Calculated properties

r2SCAN with spin–orbit coupling predicts that holes in the valence band of AuAsSe (Pca2₁) (remark: The undoped crystal's own electrons and holes change the coefficient by 10 μV/K or more up to 10¹⁹ per cm³ at 600 K and up to 10¹⁹ at 900 K, and the second set's often at heavier doping and lower temperature too. Those values, of which some even have their sign reversed, hang on the gap, and on giving electrons and holes the same relaxation time. r2SCAN usually makes a gap too narrow. HSE06 gives these bands a gap of 0.71 eV) has a maximum power factor per unit relaxation time (PF/τ) at 300 K of 16 ×10¹⁰ W/(m K² s), a maximum power factor per unit relaxation time (PF/τ) at 600 K of 35 ×10¹⁰ W/(m K² s) and a maximum power factor per unit relaxation time (PF/τ) at 900 K of 51 ×10¹⁰ W/(m K² s).

r2SCAN with spin–orbit coupling predicts that holes in the valence band of Sr₆TeSe₅ (C2/m) has a maximum power factor per unit relaxation time (PF/τ) at 300 K of 6.2 ×10¹⁰ W/(m K² s), a maximum power factor per unit relaxation time (PF/τ) at 600 K of 16 ×10¹⁰ W/(m K² s) and a maximum power factor per unit relaxation time (PF/τ) at 900 K of 24 ×10¹⁰ W/(m K² s).

r2SCAN with spin–orbit coupling gives holes in the valence band of B20 rhodium germanide (remark: The undoped crystal's own electrons and holes change the coefficient by 10 μV/K or more up to 10²¹ per cm³ at 300 K, up to 10²¹ at 600 K and up to 10²¹ at 900 K, and the second set's often at heavier doping and lower temperature too. Those values hang on the overlap, and on giving electrons and holes the same relaxation time. HSE06 gives these bands no gap) a maximum power factor per unit relaxation time (PF/τ) at 300 K of 11 ×10¹⁰ W/(m K² s), a maximum power factor per unit relaxation time (PF/τ) at 600 K of 20 ×10¹⁰ W/(m K² s) and a maximum power factor per unit relaxation time (PF/τ) at 900 K of 16 ×10¹⁰ W/(m K² s).

r2SCAN with spin–orbit coupling predicts that holes in the valence band of AgAuIn₂O₄ (P6̄m2) (remark: The undoped crystal's own electrons and holes change the coefficient by 10 μV/K or more up to 10²⁰ per cm³ at 300 K, up to 10²¹ at 600 K and up to 10²¹ at 900 K, and the second set's often at heavier doping and lower temperature too. Those values hang on the overlap, and on giving electrons and holes the same relaxation time. r2SCAN can close a real gap. HSE06 gives these bands a gap of 0.59 eV) has a maximum power factor per unit relaxation time (PF/τ) at 300 K of 26 ×10¹⁰ W/(m K² s), a maximum power factor per unit relaxation time (PF/τ) at 600 K of 41 ×10¹⁰ W/(m K² s) and a maximum power factor per unit relaxation time (PF/τ) at 900 K of 44 ×10¹⁰ W/(m K² s).

r2SCAN with spin–orbit coupling predicts that holes in ZnZr(SO4)3 (R3c) (remark: The holes are so heavy that they may hop rather than move in bands, which the calculation assumes) has a maximum power factor per unit relaxation time (PF/τ) at 300 K of 7.9 ×10¹⁰ W/(m K² s), a maximum power factor per unit relaxation time (PF/τ) at 600 K of 7.8 ×10¹⁰ W/(m K² s) and a maximum power factor per unit relaxation time (PF/τ) at 900 K of 7.3 ×10¹⁰ W/(m K² s).

HSE06 with spin–orbit coupling gives conduction electrons in Mg(ClO₃)₂·2H₂O (P2₁/c) a maximum power factor per unit relaxation time (PF/τ) at 300 K of 12 ×10¹⁰ W/(m K² s), a maximum power factor per unit relaxation time (PF/τ) at 600 K of 28 ×10¹⁰ W/(m K² s) and a maximum power factor per unit relaxation time (PF/τ) at 900 K of 37 ×10¹⁰ W/(m K² s).

HSE06 with spin–orbit coupling gives holes in the valence band of Al₃BN₄ (Cm) a maximum power factor per unit relaxation time (PF/τ) at 300 K of 11 ×10¹⁰ W/(m K² s), a maximum power factor per unit relaxation time (PF/τ) at 600 K of 36 ×10¹⁰ W/(m K² s) and a maximum power factor per unit relaxation time (PF/τ) at 900 K of 61 ×10¹⁰ W/(m K² s).

r2SCAN with spin–orbit coupling predicts that holes in the valence band of Ba₂Cu₂ZrS₅ (C2/m) (remark: The undoped crystal's own electrons and holes change the coefficient by 10 μV/K or more up to 10¹⁹ per cm³ at 600 K and up to 10²⁰ at 900 K, and the second set's often at heavier doping and lower temperature too. Those values, of which some even have their sign reversed, hang on the gap, and on giving electrons and holes the same relaxation time. r2SCAN usually makes a gap too narrow. HSE06 gives these bands a gap of 0.95 eV) has a maximum PF/τ at 300 K with a Seebeck coefficient of at least 100 μV/K in magnitude of 4.6 ×10¹⁰ W/(m K² s).